V4Rh3Pt2 (C2/m) by r2SCAN -> calculated energy gap including spin-orbit interaction 0.00 eV
NaCu(SO4)F (C2/c) by r2SCAN+U (remark: with a line 91% as strong at 1142 cm⁻¹) -> position of the strongest IR band 1107 cm⁻¹
HfRuTaO7 (P21/c) by r2SCAN+rVV10 -> E_form -2.55 eV atom⁻¹
Li4BeH6 (Cc) by r2SCAN -> hole mass along the b-axis 1.2 m_0, m* of holes at 6° from the a-axis 2.2 m_0, hole effective mass mh* at 6° from the (001) normal 5.3 m_0
Ti2TaSb (P4/mmm) by r2SCAN (remark: metallic, and in good metals electrons carry most of the heat) -> electronic part of the thermal conductivity at room temperature derived from the electrical resistivity via the W–F law 30 W/m-K, bulk-to-shear modulus ratio 1.81, speed of sound (longitudinal) 5.22 km s⁻¹, transverse elastic wave velocity vt 2.94 km s⁻¹, Debye-averaged speed of sound 3.27 km s⁻¹, θD 372 K, minimum lattice thermal conductivity κ_min 0.90 W/m-K
Mg3V2O8 (R-3m), 300 K by r2SCAN -> κL,a 8.7 W/m-K, lattice thermal conductivity κl in the b direction 8.7 W/m-K, κL,c 10 W/m-K
Hf2NbRh (P4/mmm) by r2SCAN (remark: metallic, and in good metals electrons carry most of the heat) -> bulk-to-shear modulus ratio 3.39, speed of sound (longitudinal) 4.18 km s⁻¹, transverse elastic wave velocity vt 1.92 km s⁻¹, Debye-averaged speed of sound 2.17 km s⁻¹, θD 244 K, minimum lattice thermal conductivity κ_min 0.64 W/m-K
CsInPuSe3 (P21/m) by r2SCAN+rVV10 -> Pu magnetic moment 4.64 μB
Fe15Pt40In (P1) by r2SCAN -> ρ 17.56 g/cc, signed distance to the hull of all other phases (positive above) 75 meV per atom, cohesive energy of the solid 5.59 eV atom⁻¹, total density of states (TDOS) at EF 0.65 per eV per atom
MgAg12In6 (R-3) by r2SCAN -> volume 20.0 A^3/atom
ZrTi2V6 (C2/m) by PBEsol -> electronic density of states near the Fermi level (within about 0.2 eV) 1.583 states/eV per atom, Voigt–Reuss–Hill shear modulus 28.92 GPa, Hill-averaged Young's modulus 81.38 GPa, Poisson's ratio (Voigt–Reuss–Hill average) 0.407, longitudinal sound velocity vl (polycrystalline) 5.454 km s⁻¹, transverse sound velocity vt of the polycrystalline aggregate 2.158 km s⁻¹
BaScS2F (P4/mmm) by LDA (remark: doubtful: it includes the strain energy of another functional's geometry) -> E_form -2.77 eV atom⁻¹
CsPt(SO4)2 (P-1) by HSE06 -> calculated band gap Eg 1.73 eV
CrPTeS3 (C2/m) by r2SCAN+rVV10 -> hole effective mass mh* at 21° from the (001) normal 0.58 m_0, hole mass 7° off [10−1] 0.99 m_0, hole mass along the b-axis 1.9 m_0
K2AgCeCl8 (P-1) by r2SCAN+rVV10 -> electron density-of-states effective mass 15 m_0, electron effective density of states (Nc) at room temperature 1.5e+21 cm⁻³, spacing of the two lowest conduction bands in the spin channel of the CBM 0.08 eV, effective hole mass for density of states calculations 17 m_0, effective DOS Nv (T = 300 K) 1.8e+21 cm⁻³, VB1–VB2 splitting in the spin channel of the VBM 0.34 eV
orthorhombic Ag2CrO4 by RPBE (remark: it relaxed far from the starting structure) -> calculated smallest direct band-gap energy Eg,dir 1.96 eV
Ge2Sn2TeSSe2 (Cm) by rev-vdW-DF2 -> volume 26.1 A^3/atom
FeSi4P4 (P1), N on P's site, site 1a at 0.76 0.64 0.56, in the growth that favours it most by r2SCAN with HSE06 band edges -> formation energy E_f of the defect with charge 0 for a Fermi level at the top of the valence band 2.01 eV, formation energy E_f of the defect with charge -1 for a Fermi level at the top of the valence band 4.04 eV, formation energy E_f of the defect with charge -2 for a Fermi level at the top of the valence band 5.97 eV
C-type Y2O3, complex formed by hafnium on the yttrium site and a missing oxygen atom (Hf_{Y}–v_{O}) by HSE06 -> total magnetisation (charge state +3) 0 μB, total magnetisation (charge state +2) 1 μB, total magnetisation (charge state +1) 0 μB, total magnetisation (charge state 0) 1 μB, total magnetisation (charge state -1) 0 μB, total magnetisation (charge state -2) 1 μB
Ca2Pd3Au9 (C222) by r2SCAN -> density of states at the Fermi level with spin-orbit coupling 0.21 per eV per atom
LiSc3Rh4 (R-3m) by r2SCAN with the coupling to phonons -> r2SCAN electronic specific heat coefficient γ, including any spin-orbit correction 8.39 mJ/(mol K²)
SrCuSe2 (Cmcm), (001) biaxial strain, ε = +2.4% by AM05 -> electronic density of states near the Fermi level (within about 0.2 eV) 0.147 states/eV per atom
Ca2ZnN2 (I4/mmm), missing nitrogen atom (v_{N}), under the most favorable growth conditions for the defect by r2SCAN with HSE06 band edges (remark: further charges may be stable) -> formation energy E_f of the defect with charge +1 for a Fermi level at the top of the valence band -0.85 eV, formation energy E_f of the defect with charge 0 for a Fermi level at the top of the valence band 0.71 eV
YSc4 (I4/mmm) by r2SCAN -> d ln M/d ln V 0.39, modulus of hydrostatic compression 49.8 GPa